Simulation summary

With r²SCAN, we obtain for CaAgZn (space group C2/m, no. 12) a depth of absorption at 30.4 nm by TDDFT of 16.0 nm, a depth of absorption at 58.4 nm by TDDFT of 23.7 nm, a reflectance at 30.4 nm by TDDFT of 1.08 % and a reflectance at 58.4 nm by TDDFT of 1 %.